DFT results

Ge1 N1 Ti2 in P63/mmc / r2SCAN / cell volume: 101.9 Å³ / number of atoms in the cell: 8
Fe5 S4 in I4/m / PBEsol / cell volume: 215.7 Å³ / number of atoms in the cell: 18
As1 Ga3 N2 in Imm2 / HSE12 / cell volume: 172.4 Å³ / number of atoms in the cell: 12 / volume per atom: 14.37 Å³
CaLa5S8 in I-4 / PET-OMat-S (machine-learned potential) / cell volume: 663.5 Å³ / number of formula units Z: 2
Pb3 Se2 Te1 in P-3m1 / r²SCAN+rVV10 / cell volume (Z = 1): 183.5 Å³
As2 Cl2 Se1 Te1 in P-1 / r²SCAN+D3(BJ) / cell volume: 314.0 Å³ / number of atoms in the cell: 12
Cs2 Hf1 S3 in Cmcm / r²SCANh / cell volume (24 atoms): 807.6 Å³
Nb1 Rh1 Se2 Te2 in Pm / rev-vdW-DF2 / cell volume (6 atoms): 142.5 Å³ / volume per atom: 23.75 Å³
bcc Fe in Im-3m / PBE / cell volume (2 atoms): 22.70 Å³ / volume per atom: 11.35 Å³
ThOsC2 in Amm2 / r²SCAN+rVV10 / cell volume: 116.4 Å³ / number of atoms in the cell: 8
Li2 Si3 Zn1 in P3m1 / PBE / cell volume: 94.39 Å³ / number of formula units Z: 1 / volume per atom: 15.73 Å³
In6 S1 Se5 in Cm / PBE+D3(BJ) / cell volume: 691.1 Å³ / number of atoms in the cell: 24
Al1 As3 In2 in I-4m2 / PET-OMat-S (machine-learned potential) / cell volume (Z = 2): 329.1 Å³
chlorargyrite (AgCl) / PBE / cell volume: 176.1 Å³ / number of formula units Z: 4
Rb2NbSeBr5 in I4mm / PET-MAD-S 1.6 (machine-learned potential) / cell volume (18 atoms): 587.3 Å³
Co1 Ni1 O5 Sn1 in P21/c / r²SCAN+U+rVV10 / cell volume: 634.9 Å³ / number of atoms in the cell: 64